First-principles data

| formula | space group | experimental value | theory | remark | result |
|---|---|---|---|---|---|
| alpha-BeH2 | - | BeH2 (amorphous): density 0.65 g/cm³ (298 K) | r²SCAN | - | ΔE_hull 0.0 meV/atom; E_coh 2.91 eV atom⁻¹; volumetric mass density 0.78 g/cm3 |
| orthorhombic NdBO3 | - | - | r²SCAN | 4f levels left out | ΔE_hull 0.0 meV/atom; volumetric mass density 5.74 g/cm3 |
| trigonal SrFePuO6 | #163 | - | r²SCAN+U | - | ΔE_hull 101 meV/atom; volumetric mass density 6.08 g/cm3 |
| Tl2PbZnBr6 | P1 | - | r²SCAN+rVV10 | - | ΔE_hull 58 meV/atom; E_coh 2.80 eV atom⁻¹; volumetric mass density 5.61 g/cm3; formation energy E_f calculated with spin–orbit coupling (SOC) -0.900 eV atom⁻¹ |
| monoclinic NaTiSe4 | #14 | - | r²SCAN | - | ΔE_hull 1 meV/atom; E_coh 3.65 eV atom⁻¹; volumetric mass density 4.31 g/cm3 |
| Ca2MgPuO6 | P21/c | - | r²SCAN | - | ΔE_hull 31 meV/atom; E_coh 5.66 eV atom⁻¹; volumetric mass density 5.86 g/cm3; formation energy E_f calculated with spin–orbit coupling (SOC) -3.099 eV atom⁻¹ |
| cubic ordered RbTa0.5Nb0.5O3 | #225 | - | r²SCAN | - | ΔE_hull 38 meV/atom; E_coh 6.05 eV atom⁻¹; volumetric mass density 6.83 g/cm3; formation energy E_f calculated with spin–orbit coupling (SOC) -2.751 eV atom⁻¹ |
| monoclinic RbCdSbS3 | #11 | - | r²SCAN+rVV10 | - | ΔE_hull 63 meV/atom; E_coh 3.14 eV atom⁻¹; volumetric mass density 3.88 g/cm3; formation energy E_f calculated with spin–orbit coupling (SOC) -0.775 eV atom⁻¹ |